DFT results

Zn6Hg2S6TeSe (space group #44) by GGA-PBEsol -> unit cell volume (32 atoms) 707.5 Å³
PbBiPO5 (space group #2) by MACE-MPA-0 (machine-learned potential) -> unit cell volume (16 atoms) 256.9 Å³
NaGe2N3 (space group Cmc21) by r²SCAN -> cell volume 586.1 Å³, number of atoms in the cell 48
Pd4GaSn (space group #62) by r²SCAN -> volume of the unit cell (Z = 4) 385.0 Å³, volume per atom 16.04 Å³
Ga2AlP3 (space group #156) by GFN1-xTB (tight binding) -> unit cell volume (6 atoms) 132.7 Å³
YSbO2S (space group #156) by MACE-MPA-0+D3(BJ) (machine-learned potential) -> volume of the unit cell 83.99 Å³, number of formula units Z 1, volume per atom 16.80 Å³
SiSe (space group #2) by r2SCAN+rVV10 -> cell volume (Z = 40) 1982 Å³
BaMgAg2Al (space group #119) by r²SCAN -> cell volume V 250.5 Å³, number of formula units Z 2
MgAuAs (space group #186) by MS-B86bl -> cell volume V 115.7 Å³, number of atoms in the cell 6
Na2LiWO3F3 (space group #146) by r²SCAN -> unit cell volume (hexagonal axes) 369.3 Å³, number of formula units Z 3, volume per atom 12.31 Å³
NaAg2InCl6 (space group R3) by r2SCAN+rVV10 -> cell volume V (hexagonal axes, 30 atoms) 709.8 Å³
Ba3Sc4O9 (space group #166) by SevenNet-0 (machine-learned potential) -> conventional cell volume (hexagonal axes, 48 atoms) 712.2 Å³, volume per atom 14.84 Å³